Simulation summary

1. rock-salt ZrN (Fm-3m): r2SCAN meta-GGA smallest eigenvalue of the plasma frequency tensor 8.89 eV, ωp,mid/ωp,max (principal values) 1, flat-surface absorptance averaged over the solar spectrum 10 %, luminous transmittance in daylight (10 nm film) 68 %, LSPR quality factor −ε′/ε″ (λ = 633 nm) 10.46, spectral reflectance at 633 nm 95 %
2. monoclinic Ag2V2O7 (C2/c): r2SCAN meta-GGA ΔE_hull 53 meV/atom, cohesive energy 4.81 eV per atom, theoretical density 4.19 g/cm3
3. cubic Na3Cd4F12 (Im-3): r2SCAN meta-GGA unscreened Drude plasma frequency ħω_p 1.62 eV, lowest plasmon excitation energy 1.08 eV, transparency window width above the plasmon energy 0.33 eV, αs (opaque sample) 85 %, T_vis of a 10 nm film 97 %, interband ε2 averaged over 800–2500 nm 0.44
4. tetragonal CrB: r2SCAN meta-GGA 11 component of the elastic stiffness tensor in Voigt notation 524 GPa, 12 component of the elastic stiffness tensor in Voigt notation 126 GPa, 13 component of the elastic stiffness tensor in Voigt notation 128 GPa, 33 component of the elastic stiffness tensor in Voigt notation 648 GPa, 44 component of the elastic stiffness tensor in Voigt notation 245 GPa, 66 component of the elastic stiffness tensor in Voigt notation 298 GPa